First-principles data

[DFT (r2SCAN)] AgS2O6F2 [P2_1/c]: vibrational contribution to the entropy at 50 K = 43 J/(mol K), vibrational contribution to the entropy at 100 K = 100 J/(mol K), vibrational contribution to the entropy at 200 K = 186 J/(mol K), vibrational contribution to the entropy at 298 K = 252 J/(mol K), vibrational contribution to the entropy at 600 K = 400 J/(mol K), vibrational contribution to the entropy at 1000 K = 527 J/(mol K)
[DFT (r2SCAN)] Zr6CuBi2 [P-62m]: vibrational contribution to the entropy at 50 K = 35.1 J/(mol K), vibrational contribution to the entropy at 100 K = 118.8 J/(mol K), vibrational contribution to the entropy at 200 K = 247.5 J/(mol K), vibrational contribution to the entropy at 298 K = 331.2 J/(mol K), vibrational contribution to the entropy at 600 K = 485.1 J/(mol K), vibrational contribution to the entropy at 1000 K = 598.5 J/(mol K)
[DFT (r2SCAN)] La4Co2Sn5 [C2/m]: convex hull distance ΔE_hull = 52 meV atom⁻¹, cohesive energy (E_coh) = 4.43 eV/atom, DOS(EF) = 0.34 per eV per atom, bare Sommerfeld coefficient = 8.7 mJ/(mol K²), density = 7.13 g/cc, energy of formation including the spin-orbit interaction = -0.666 eV/atom
[PBEsol+DMFT] PdTeI2 [P2_1/m]: electronic heat capacity coefficient = 0.624 mJ/(mol K²)
[PBEsol+DMFT] CaRu2S4O2 [C2]: electronic heat capacity coefficient = 12.870 mJ/(mol K²)
[DFT (r2SCAN)] Ni3Zn2Sb [P-3m1]: convex hull distance ΔE_hull = 99 meV atom⁻¹, cohesive energy (E_coh) = 3.40 eV/atom, DOS(EF) = 0.44 per eV per atom, bare Sommerfeld coefficient = 6.24 mJ/(mol K²), density = 9.16 g/cc, energy of formation including the spin-orbit interaction = -0.152 eV/atom
[DFT (r2SCAN)] YAu3Ga [Pnma]: convex hull distance ΔE_hull = 20 meV atom⁻¹, cohesive energy (E_coh) = 4.08 eV/atom, DOS(EF) = 0.38 per eV per atom, bare Sommerfeld coefficient = 4.45 mJ/(mol K²), density = 12.79 g/cc, energy of formation including the spin-orbit interaction = -0.649 eV/atom
[r2SCAN+rVV10] melt-quenched amorphous In0.6Zn0.4O1.3 (remark: a learned potential made the glass): vibrational entropy at 300 K = 2.78 k_B per atom, zero-point energy (ZPE) = 58.4 meV atom⁻¹